Compound & Space group & Theory & Result \\
\hline
La₂Bi₂O₄I₃Br & I4mm & HSE06+D3 & cell volume 605.7 Å³; number of formula units Z 2 \\
CoAlCu₂ & P4mm & MACE-MPA-0 (machine-learned potential) & unit cell volume (Z = 1) 47.72 Å³ \\
BaMgAsBr & P4/nmm & HSE06 & unit-cell volume 235.6 Å³; number of atoms in the cell 8; volume per atom 29.45 Å³ \\
Ga5Al3TeSe7 & P3m1 & rVV10 & cell volume 422.5 Å³; number of formula units Z 1 \\
Sc2CSe & R-3m & PBE & volume of the unit cell (hexagonal axes, Z = 3) 196.0 Å³; volume per atom 16.34 Å³ \\
LiCu₂P₂ & I4/mmm & PBE+D3(BJ) & unit cell volume (10 atoms) 138.7 Å³; volume per atom 13.87 Å³ \\
SnSi3O8 & C2 & PBEsol & unit cell volume (24 atoms) 374.9 Å³ \\
SrGaGe & P3m1 & r2SCAN & conventional cell volume (3 atoms) 74.88 Å³ \\
Mg₆SiO₈ & Fm-3m & r2SCAN & volume of the unit cell 573.0 Å³; number of formula units Z 4 \\
ErH₂(BH₄) & Pban & HSE06+D3 & volume of the conventional unit cell (Z = 2) 130.7 Å³ \\
BN & P63mc & r2SCAN & unit cell volume (Z = 8) 180.3 Å³ \\
SrCaHg₄ & P6/mmm & r2SCAN & cell volume V 161.8 Å³; number of formula units Z 1 \\